Computed values

Pd<sub>5</sub>B (space group Cm, no. 8) was studied in DFT-r2SCAN, where its energy above hull equals 78 meV/atom, its cohesive energy equals 4.60 eV/atom, its states at Fermi level equals 0.56 per eV per atom, its unenhanced Sommerfeld coefficient equals 7.92 mJ/(mol K²) and its density equals 10.97 g/cm³.
glassy Si0.79B0.13Mg0.08O0.59N0.85 was studied in r2SCAN+rVV10 (remark: a learned potential made the glass), where its vibrational entropy at 300 K equals 1.36 k_B per atom and its zero-point energy equals 110 meV/atom.
Within r2SCAN, harmonic, at constant volume, TaOsP (space group Pnma, no. 62) is found to have a harmonic heat capacity at 298 K by r2SCAN of 67.5 J/(mol K).
Within PBEsol+DMFT, RuCu<sub>6</sub>Ni<sub>2</sub> (space group Immm, no. 71) is found to have an electronic heat capacity coefficient γ of 40.554 mJ/(mol K²).
LaRu<sub>2</sub>AlC (space group Cmcm, no. 63) was studied in DFT-r2SCAN, where its energy above hull equals 39 meV/atom, its cohesive energy equals 5.98 eV/atom, its states at Fermi level equals 0.80 per eV per atom, its unenhanced Sommerfeld coefficient equals 9.35 mJ/(mol K²) and its density equals 7.52 g/cm³.
Within PBEsol+DMFT, CrAs<sub>2</sub> (space group Cmc2<sub>1</sub>, no. 36) is found to have an electronic heat capacity coefficient γ of 4.266 mJ/(mol K²).
Within DFT-r2SCAN, UNi<sub>2</sub>P<sub>2</sub> (space group I4/mmm, no. 139) is found to have an energy above hull of 60 meV/atom, a cohesive energy of 5.20 eV/atom, a states at Fermi level of 0.48 per eV per atom, an unenhanced Sommerfeld coefficient of 5.65 mJ/(mol K²), a density of 9.66 g/cm³ and a formation energy with spin-orbit coupling of -0.894 eV/atom.
Within r2SCAN+rVV10, CsYbGaTe<sub>3</sub> (space group Cmcm, no. 63) is found to have an energy above hull of 28 meV/atom, a cohesive energy of 3.44 eV/atom, a states at Fermi level of 0.70 per eV per atom, an unenhanced Sommerfeld coefficient of 9.90 mJ/(mol K²), a density of 5.71 g/cm³ and a formation energy with spin-orbit coupling of -1.176 eV/atom.